DFT results

[DFT (r2SCAN)] Y2Pt4ZnGe3 (P-4m2): distance to the convex hull = 23 meV per atom, cohesive energy of the solid = 5.36 eV per atom, density of states at the Fermi level = 0.45 per eV per atom, unenhanced Sommerfeld coefficient γ = 10.7 mJ/(mol K²), density = 11.29 g cm⁻³, heat of formation with spin-orbit effects included = -0.931 eV per atom
[r2SCAN+rVV10] Sc3HfBi4 (Cmmm): distance to the convex hull = 50 meV per atom, cohesive energy of the solid = 4.36 eV per atom, density of states at the Fermi level = 0.33 per eV per atom, unenhanced Sommerfeld coefficient γ = 6.32 mJ/(mol K²), density = 9.02 g cm⁻³, heat of formation with spin-orbit effects included = -0.648 eV per atom